Simulation summary

At the r²SCAN+rVV10 level, Hg3GeSe2F6 (P-3m1) shows a shortest Ge–F bond length of 1.80 Å and a shortest Hg–Se bond length of 2.48 Å. At the r²SCAN level, AlRuF6 (R-3) shows a shortest Al–F bond length of 1.81 Å and a shortest Ru–F bond length of 2.00 Å. At the r²SCAN level, SrZnAl2 (Cmcm) shows a shortest Zn–Al bond length of 2.58 Å and a shortest Sr–Zn bond length of 3.34 Å. At the r²SCAN level, SrMgGa3 (I-4m2) shows a nearest-neighbour spacing d(Ga–Ga) of 2.54 Å, a shortest Mg–Ga bond length of 2.71 Å and a shortest Sr–Ga bond length of 3.35 Å. According to r²SCAN, V2BC (Cmcm) has a nearest-neighbour spacing d(B–B) of 1.77 Å and a shortest V–C bond length of 1.94 Å. At the r²SCAN level, Ti3Pd3Pt2 (Pmmm) shows a shortest Ti–Pd bond length of 2.71 Å, a nearest-neighbour spacing d(Pd–Pd) of 2.74 Å and a shortest Ti–Pt bond length of 2.75 Å. At the r²SCAN level, Ti7NiC5 (Cmcm) shows a shortest Ti–C bond length of 2.06 Å and a shortest Ti–Ni bond length of 2.36 Å. At the r²SCAN level, Pd3Ga2 (I4/mmm) shows a shortest Pd–Ga bond length of 2.54 Å. According to r²SCAN+U, Sr2Mo2O5N (Pmmm) has a shortest Mo–N bond length of 1.97 Å, a shortest Mo–O bond length of 1.97 Å and a shortest Sr–O bond length of 2.76 Å. According to r²SCAN, YZr3 (Pmmn) has a nearest-neighbour spacing d(Zr–Zr) of 3.20 Å and a shortest Y–Zr bond length of 3.29 Å. According to r²SCAN+U+rVV10, CsPb2VI8 (P-1) has a shortest V–I bond length of 2.78 Å, a shortest Pb–I bond length of 3.07 Å and a shortest Cs–I bond length of 3.80 Å. According to r²SCAN, Hf3Ti4As4 (Immm) has a shortest Ti–As bond length of 2.53 Å and a shortest Hf–As bond length of 2.71 Å.